Computed values

Compound	Space group	Method	Remark	Total spin moment [μB/formula unit]
GaSc5S4	I4/m, no. 87	r²SCAN	-	0.00
GaCo2Y3	P4/mmm, no. 123	GGA-PBEsol	doubtful; other calculations of this phase find no net moment	0.90
Bi3Ni2MnS6	C2/m, no. 12	DFT-LDA	another spin order may be lower	1.57
Cu3FeP4O16	Pm, no. 6	r²SCAN+U	-	0.00
PrLaAl2Si2	Imm2	LDA (VWN)	another spin order may be lower	2.28
NbSnF6	C2/m, no. 12	HSE06+D3	-	0.00
Sc3LaTe6	C2, no. 5	HSE	-	0.00
PtPb6I14	P-1, no. 2	rev-vdW-DF2	-	0.00
VCdAgO4	Pnma, no. 62	r²SCAN	-	0.00
VCr2I6	Pnnm, no. 58	r²SCAN+U+rVV10	-	11.00
Mo2Ga3S7	P-6, no. 174	r²SCAN	-	0.00
Ga5Co4Fe	P4/mmm, no. 123	GGA-PBEsol	-	0.00
Cu3Ag3Co2	Amm2, no. 38	HSE03	another spin order may be lower	4.24
Ta4SeS	P4/nmm, no. 129	DFT-LDA	-	0.00
Ni2NaTe3	P6_3/mmc, no. 194	r²SCAN	-	0.00
Fe2KAs2	I4/mmm, no. 139	GGA-PBEsol	other calculations of this phase find no net moment	1.50
Ga2Zr8CsSi4As2	Cmmm, no. 65	r²SCAN	-	0.00
NiKCsCl5	Imm2, no. 44	PBEsol+SOC	another spin order may be lower	1.00
VCo3	P63/mmc	LAK	in its own antiferromagnetic order	0.00
Pd2CdF6	I4_1/amd, no. 141	r²SCAN	-	0.00
spinel titanium(IV) nitride	-	r²SCAN	-	0.00
W3NbB4	P4/mmm, no. 123	r²SCAN	-	0.00
Rb2VSe3	Cmcm	r²SCAN+rVV10	the magnetic order is undecided	1.00
GdFe3(BO3)4	R32	RPBE	in its own antiferromagnetic order	0.00
VCu2NaF7	C2/m, no. 12	r²SCAN	-	0.00
MnMoP2	P-3m1, no. 164	GGA-PBE	another spin order may be lower	1.60
ZrHf3O8	P1, no. 1	HSE	-	0.00
Ag6SrO8	Pm-3, no. 200	r²SCAN	-	0.00
Na3ON3	I4/mcm, no. 140	r²SCAN	-	0.00
BaSb2N4	P2_1, no. 4	r²SCAN+rVV10	-	0.00
K3Cu2NiBr9	P-3m1	r²SCAN+U+rVV10	-	0.06
Ni3PdO8	R-3m	r²SCAN	-	0.00